Calculated properties

| formula | symmetry | theory | remark | result |
|---|---|---|---|---|
| CO2 (carbon dioxide) | P4_2/mnm | rev-vdW-DF2 | - | volume of the conventional unit cell 85.45 Å³; number of formula units Z 2 |
| Au2InSb | P-6m2 | r2SCAN | - | volume of the conventional unit cell (Z = 1) 91.52 Å³ |
| ordered CdSn0.5Si0.5As2 | I-4 | r2SCAN+rVV10 | - | volume of the conventional unit cell 412.2 Å³; number of atoms in the cell 16 |
| ST12 silicon | - | LDA | - | volume of the conventional unit cell (12 atoms) 210.4 Å³ |
| Cu3Sc3SiGe2 | P-62m | PET-OMAD-S (machine-learned potential) | - | volume of the conventional unit cell 139.1 Å³; number of atoms in the cell 9 |
| NbBr4 (niobium tetrabromide) | C2/m | r2SCAN+D4 | - | volume of the conventional unit cell (Z = 4) 591.4 Å³; volume per atom 29.57 Å³ |
| CaO2 (calcium peroxide) | I4_1/amd | r2SCAN | - | volume of the conventional unit cell 202.7 Å³; number of atoms in the cell 12 |
| ZrTi5N5 | P1 | r2SCAN | - | volume of the conventional unit cell (11 atoms) 119.0 Å³; volume per atom 10.82 Å³ |
| AlB3N3Sb | Pmm2 | PBE+D3(BJ) | - | volume of the conventional unit cell 99.02 Å³; number of formula units Z 1 |
| B2 NiAl | Pm-3m | PET-MAD-S 1.6 (machine-learned potential) | - | volume of the conventional unit cell 23.47 Å³; number of formula units Z 1 |
| RuAc2NaSe6 | Fm-3m | r2SCAN | not the ground state | volume of the conventional unit cell 1027 Å³; number of atoms in the cell 40 |
| ordered Ba0.5Ca0.5HfO3 | Fm-3m | PBEsol | - | volume of the conventional unit cell 553.9 Å³; number of atoms in the cell 40; volume per atom 13.85 Å³ |
| MgAu4Sn5 | C2/m | r2SCAN | - | volume of the conventional unit cell (Z = 4) 941.2 Å³ |
| Pb5S4Se | Immm | LDA | - | volume of the conventional unit cell 500.2 Å³; number of formula units Z 2; volume per atom 25.01 Å³ |
| In2Ga2PSbAs2 | Pm | MS0 | - | volume of the conventional unit cell 211.8 Å³; number of formula units Z 1; volume per atom 26.48 Å³ |
| Be15Al4O21 | P31m | HSE06 | - | volume of the conventional unit cell (40 atoms) 315.6 Å³; volume per atom 7.890 Å³ |